Calculated properties

formula & symmetry & case & functional & remark & result \\
\hline
monoclinic CuCdGaS3 & #8 & Cd vacancy (V_Cd) & r²SCAN with HSE06 band edges & further charges may be stable & number of unpaired electrons per defect of charge 0 0.00; number of unpaired electrons per defect of charge -1 1; number of unpaired electrons per defect of charge -2 0.00 \\
cubic ordered Mg0.75Zn0.25Se & #215 & Zn vacancy (V_Zn) & r²SCAN+rVV10 with HSE06 band edges & - & number of unpaired electrons per defect of charge -1 1; number of unpaired electrons per defect of charge -2 0.00 \\
Zn2SiO4 phase II & - & interstitial Zn (Zn_i) & r²SCAN with HSE06 band edges & further charges may be stable & number of unpaired electrons per defect of charge +2 0.00; number of unpaired electrons per defect of charge +1 1; number of unpaired electrons per defect of charge 0 0.00 \\
tetragonal MgBeSi2P4 & #82 & Li-for-Mg substitution (Li_Mg) & r²SCAN with HSE06 band edges & further charges may be stable & number of unpaired electrons per defect of charge 0 1; number of unpaired electrons per defect of charge -1 0.00 \\
triclinic Rb3Pr3P4S16 & #2 & interstitial S (S_i) & r²SCAN+rVV10 with HSE06 band edges & - & number of unpaired electrons per defect of charge +2 0.00; number of unpaired electrons per defect of charge +1 1; number of unpaired electrons per defect of charge 0 0.00; number of unpaired electrons per defect of charge -2 0.00 \\
tetragonal Y2Hf2O5Se2 & #139 & Nb-for-Hf substitution (Nb_Hf) & r²SCAN with HSE06 band edges & further charges may be stable & number of unpaired electrons per defect of charge +1 0.00; number of unpaired electrons per defect of charge 0 1; number of unpaired electrons per defect of charge -1 2 \\
TlCuThSe3 & Cmcm & N on Se's site, site 8f at 0 0.37 0.57 & r²SCAN+rVV10 with HSE06 band edges & further charges may be stable & number of unpaired electrons per defect of charge 0 1; number of unpaired electrons per defect of charge -1 0.00 \\
SrGa2As2 & P2/m & O on As's site, site 2n at 0.26 0.5 0.53 & r²SCAN with HSE06 band edges & further charges may be stable & number of unpaired electrons per defect of charge +1 0.00; number of unpaired electrons per defect of charge 0 1; number of unpaired electrons per defect of charge -1 0.00; number of unpaired electrons per defect of charge -3 0.00 \\
orthorhombic La2SnS5 & #55 & Sb-for-Sn substitution (Sb_Sn) & r²SCAN with HSE06 band edges & - & number of unpaired electrons per defect of charge +1 0.00; number of unpaired electrons per defect of charge 0 1; number of unpaired electrons per defect of charge -1 0.00 \\
monoclinic K3VO3S & #11 & O vacancy (Vac_O), site 4f at 0.05 0.52 0.24 & r²SCAN with HSE06 band edges & - & number of unpaired electrons per defect of charge +1 1; number of unpaired electrons per defect of charge 0 0.00 \\
monoclinic Sr2GeO4 & #14 & N-for-O substitution (N_O), site 4e at 0.28 0.52 0.06 & r²SCAN with HSE06 band edges & - & number of unpaired electrons per defect of charge +3 0.00; number of unpaired electrons per defect of charge +2 1; number of unpaired electrons per defect of charge +1 0.00; number of unpaired electrons per defect of charge 0 1; number of unpaired electrons per defect of charge -1 0.00 \\
Ca2(C2O4)Cl2·2H2O & C2/m & S on O's site, site 8j at 0.11 0.32 0.99 & r²SCAN with HSE06 band edges & further charges may be stable & number of unpaired electrons per defect of charge +2 0.00; number of unpaired electrons per defect of charge +1 1; number of unpaired electrons per defect of charge 0 0.00 \\
orthorhombic BaNiO2 & #63 & interstitial Ba (Ba_i) & r²SCAN with HSE06 band edges & further charges may be stable & number of unpaired electrons per defect of charge +2 0.00; number of unpaired electrons per defect of charge +1 1 \\
triclinic RbSbBrF3 & #2 & interstitial Br (Br_i) & r²SCAN with HSE06 band edges & - & number of unpaired electrons per defect of charge +1 0.00; number of unpaired electrons per defect of charge 0 1; number of unpaired electrons per defect of charge -1 0.00 \\
SiS2-type BeCl2 & - & Sc-for-Be substitution (Sc_Be) & r²SCAN+rVV10 with HSE06 band edges & - & number of unpaired electrons per defect of charge +1 0.00; number of unpaired electrons per defect of charge 0 1; number of unpaired electrons per defect of charge -1 0.00; number of unpaired electrons per defect of charge -2 1 \\
kesterite-type Ag2ZnGeS4 & - & Li-for-Zn substitution (Li_Zn) & r²SCAN with HSE06 band edges & - & number of unpaired electrons per defect of charge 0 1; number of unpaired electrons per defect of charge -1 0.00 \\